First-principles data

Within r2SCAN meta-GGA, K₂NiFe(CN)₆ in Fm-3m, #225 is found to have an avg. Bader vol. (K) of 25.8 Å^3, an avg. Bader vol. (Ni) of 8.3 Å^3, an avg. Bader vol. (Fe) of 7.8 Å^3, an avg. Bader vol. (C) of 10.8 Å^3 and an avg. Bader vol. (N) of 20.8 Å^3.
Within r2SCAN+rVV10, C₆H₁₀CuLi₂O₁₁ in P-1, #2 is found to have a per-atom electron population of the occupied Cu(3d) states of 9.2, a band center ε_3d − E_VBM of occupied Cu states of -1.70 eV, a per-atom electron population of the occupied H(1s) states of 0.5, a band center ε_1s − E_VBM of occupied H states of -6.28 eV, a per-atom electron population of the occupied C(2p) states of 2.2 and a band center ε_2p − E_VBM of occupied C states of -5.85 eV.
Ba4Rh3NbO12 in R-3m was studied in r2SCAN meta-GGA, where its reflectance at a wavelength of 450 nm equals 23 %, its reflectance at a wavelength of 550 nm equals 20 %, its reflectance at a wavelength of 633 nm equals 17 % and its reflectance at a wavelength of 650 nm equals 17 %.
RuMo₂Te₄ in P1, #1 was studied in r2SCAN+rVV10, where its nearest-neighbour Mo–Mo distance equals 2.63 Å, its minimum Ru–Te interatomic distance equals 2.64 Å and its minimum Mo–Te interatomic distance equals 2.70 Å.
Ba₂MgIn₇ in P-4m2, #115 was studied in r2SCAN meta-GGA, where its plasma energy equals 3.69 eV, its r.m.s. Fermi speed equals 7.68 ×10⁵ m/s, its bulk resistivity × electron mean free path equals 29.4 ×10⁻¹⁶ Ω m², its minimum unscreened plasma frequency equals 2.13 eV, its highest plasma frequency ω_p in any direction equals 4.26 eV and its resistivity scaling figure of merit ρλ for the best axis equals 22.8 ×10⁻¹⁶ Ω m².
Ba₅(BO₃)₃Br in C222₁, #20 was studied in r2SCAN meta-GGA, where its largest ω_LO among the polar modes equals 1315 cm⁻¹.
Within r2SCAN meta-GGA, K2Cr3S6 in C2/m is found to have a mean atomic volume of 21.5 Å3/atom.
Within r2SCAN meta-GGA, HoPdIn in P-62m, #189 is found to have an interband imaginary permittivity ε″ at 3 eV of 11 and an interband imaginary permittivity ε″ at 5 eV of 7.3.